Calculated properties

Task: estimate the r2SCAN result for Y2MnScS6 (space group P21/c).
Answer: elastic tensor component C46 2.5 GPa

Q: What does r2SCAN give for Li18ZnNi3Mn4(CO3)8F18 (space group P-1)?
A: The harmonic ρc_v(298 K) from r2SCAN is 3.25 MJ/(m³·K).